Calculated properties

When NaSi₆N₄ (Cc, no. 9) is calculated with r²SCAN, the volume is 13.6 Å³/atom. When CoYP (I4₁md, no. 109) is calculated with r²SCAN, the colour CIELAB (L*) is 77, the colour CIELAB (a*) is -3, the colour CIELAB (b*) is 20 and the colour CIELAB (C*) is 20. When TiS₂ (P6₃/mmc, no. 194) is calculated with HSE06+D3, the calculated band gap is 0.22 eV. In the lab, TiS2 (1T, P-3m1) shows a band gap of 0.17 eV. We ran r2SCAN+rVV10 on SnLa₄SeS₂ (P2/m, no. 10) and found that its resistivity times mean free path along worst axis is 36.8 ×10⁻¹⁶ Ω m².